Calculated properties

Crystal & Space group & System & Method & Remark & Result \\
\hline
ferroelectric orthorhombic HfO₂ & - & defect pair of Mg at the Hf position and Si at the Hf position (MgHf–SiHf) & hybrid DFT (HSE06) & some electrons of Mg_Hf–Si_Hf(-4) may be the host's own; Mg_Hf–Si_Hf(-4) may not be converged & pair binding energy (positive if bound) for EF at the CBM -0.26 eV \\
LaAg₁₀Al₂ & #69 & (0 2 1) slab & DFT (r2SCAN) & - & surface energy 1.0 J m-2 \\
(NH4)2TeBr6 & Fm-3m & - & r²SCAN+rVV10 & - & formation enthalpy -0.6 eV atom⁻¹ \\
hexagonal PdTe (10-10) deposited on hexagonal LaSeF (10-10), lattice match 3 & - & - & r²SCAN+rVV10 & this method failed a lab check: work of separation & work of separation W_sep 0.297 J m-2 \\
Ba₂Ni₇F₁₈ & #2 & - & r²SCAN+U & - & hydrostatic pressure coefficient of the energy gap 1.4 meV/GPa; calculated V(dE_g/dV) -0.12 eV; calculated derivative of the smallest direct gap with respect to ln V 0.06 eV; normalized volume derivative of the magnetic moment, (V/M)(dM/dV) 0.01; hydrostatic bulk modulus 83.3 GPa \\
Lu₇ScW₈O₃₂ & #5 & - & r²SCAN+U & - & cell volume per atom 12 Å³/atom \\
C₁₆H₁₂F₄N₂O₃S & #2 & - & r²SCAN+rVV10 & - & average Bader charge of C 0.39 e; average Bader charge of H 0.20 e; average Bader charge of O -1.21 e; average Bader charge of N -1.27 e; average Bader charge of S 0.30 e; average Bader charge of F -0.68 e \\
Zr₃NbTi₄Ge₄ & #38 & - & DFT (PBEsol) & - & longitudinal wave velocity of the polycrystalline aggregate 5.873 km/s; shear sound speed (polycrystalline) 3.179 km/s; Debye characteristic temperature from elastic data 409.7 K \\